{"compound": "Co2NiRhW2", "space_group": "#5", "system": "biaxially strained by +0.8% in the (001) plane", "method": "optB88-vdW", "DOS within ~0.2 eV of EF [states/eV per atom]": 1.029}
{"compound": "Al5Ge", "space_group": "#65", "method": "r²SCAN", "real relative permittivity (n² − k²) at 633 nm": -61, "imaginary part of the dielectric constant at a wavelength of 633 nm": 34}
{"compound": "alpha-aluminum(III) oxide", "system": "(Si_Al + Si_Al) complex", "method": "r²SCAN", "trap level Et − Ev (+2/-2) [eV]": 5.66}
{"compound": "Na2Al2Si3O10·2H2O", "space_group": "Fdd2", "method": "r²SCAN", "remark": "signs depend on the cell's orientation", "d15 coefficient [pC/N]": 9.4, "d24 coefficient [pC/N]": -4.5, "d31 coefficient [pC/N]": 3.7, "d32 coefficient [pC/N]": -3.1, "d33 coefficient [pC/N]": -0.4}
{"compound": "BaLaPtTe3", "space_group": "Cmcm", "method": "r2SCAN+rVV10", "atomic volume [Å^3/atom]": 32.4}
{"compound": "AgCuGa2S2Se2", "space_group": "#1", "method": "GGA-PBEsol", "electron effective mass m* [m0]": 0.08}
{"compound": "Co12MoNb2Ta", "space_group": "#107", "method": "SOGGA", "DOS within ~0.4 eV of EF [states/eV per atom]": 1.026}
{"compound": "CoRhTaZn", "space_group": "#216", "system": "biaxially strained by +1.2% in the (110) plane", "method": "PET-OMat-S (machine-learned potential)", "atomic volume [Å^3/atom]": 14.3}